crystal & space group & theory & result \\
\hline
monoclinic Tl$_{2}$Ag$_{2}$HfSe$_{4}$ & C2/m & r²SCAN+rVV10 & electron effective mass m* 0.35 m0 \\
Zn2SnSiN4 & Pmn21 & r²SCAN & E$_{form}$ -0.51 eV atom⁻¹ \\
monoclinic C$_{14}$H$_{8}$O$_{4}$ & P2$_{1}$/c & r²SCAN + spin-orbit coupling & spin splitting ΔE$_{VB}$ 0.00 meV; valence-band spin-splitting coefficient α 0.00 eV Å; CB spin splitting 0.00 meV; SOC-induced spin-splitting parameter α (conduction band) 0.00 eV Å \\
hexagonal ZrPdAuAl & P6$_{3}$mc & r²SCAN & shear modulus G 63.5 GPa; modulus of elasticity in tension 168 GPa; lateral contraction ratio ν 0.32; calculated density 9.89 g cm⁻³; bulk modulus under hydrostatic loading 156 GPa; universal anisotropy index A^U 0.17 \\